Simulation summary

With the study of doping limits (r²SCAN+rVV10, against HSE06's band edges), we obtain for Cd1 Hg2 Te3 (space group Cc) a n-type doping limit below the conduction-band bottom of -0.43 eV, a p-type doping limit above the valence-band top of -0.32 eV and a lower doping limit of -0.43 eV.
Calculations on Ag1 Al3 As2 Te2 (space group P-4m2) with the study of doping limits (r²SCAN+rVV10, against HSE06's band edges) yield a n-type doping limit below the conduction-band bottom of 1.03 eV, a p-type doping limit above the valence-band top of -0.26 eV and a higher doping limit of 1.03 eV.